Calculated properties

PET-MAD-S 1.6 (machine-learned potential) gives monoclinic Na2ThAu2Se4 in C2/m, #12 an E_form of -1.16 eV per atom. r2SCANh predicts that orthorhombic BaNb2O4 in Cmm2, #35 has an E_form of -2.86 eV per atom. r²SCAN gives monoclinic Na6LiCd in C2/m, #12 an E_form of -0.01 eV per atom. r²SCAN predicts that tetragonal TiNbMnRh in P4mm, #99 has an E_form of -0.37 eV per atom. optB86b-vdW gives Ti2Te3 in R-3 (remark: doubtful: it includes the strain energy of another functional's geometry) an E_form of -0.74 eV per atom. HSE predicts that triclinic Y8Si3Ge5O28 in P1, #1 has an E_form of -2.97 eV per atom. r2SCAN+rVV10 predicts that tetragonal CdGa2GeN4 in I-42m, #121 has an E_form of -0.39 eV per atom. r2SCAN+rVV10 predicts that tetragonal Cs4Pb3Cl10 in I4/mmm, #139 has an E_form of -1.87 eV per atom.